{"formula": "Rh₂DyB₂C", "sg": "I4/mmm, tetragonal", "xc": "r2SCAN", "ΔE_hull [meV per atom]": 0.0, "density of states at the Fermi energy [per eV per atom]": 0.33, "bare Sommerfeld coefficient [mJ/(mol K²)]": 4.68, "density [g/cc]": 9.12}
{"formula": "Bi₂CoO₆ (bismuth cobalt oxide)", "sg": "P321, trigonal", "xc": "r2SCAN+U", "ΔE_hull [meV per atom]": 44, "density of states at the Fermi energy [per eV per atom]": 0.34, "bare Sommerfeld coefficient [mJ/(mol K²)]": 7.20, "density [g/cc]": 8.60, "E_form (SOC) [eV atom⁻¹]": -0.987}
{"formula": "NiPt2Te4", "sg": "C2/m", "xc": "r2SCAN", "ΔE_hull [meV per atom]": 104, "atomisation energy per atom [eV atom⁻¹]": 3.85, "density of states at the Fermi energy [per eV per atom]": 0.45, "bare Sommerfeld coefficient [mJ/(mol K²)]": 7.42, "density [g/cc]": 10.12, "E_form (SOC) [eV atom⁻¹]": -0.235}
{"formula": "ScHfIr intermetallic", "sg": "Pnma, orthorhombic", "xc": "r2SCAN", "ΔE_hull [meV per atom]": 0.0, "atomisation energy per atom [eV atom⁻¹]": 6.71, "density of states at the Fermi energy [per eV per atom]": 0.88, "bare Sommerfeld coefficient [mJ/(mol K²)]": 6.24, "density [g/cc]": 11.5, "E_form (SOC) [eV atom⁻¹]": -0.875}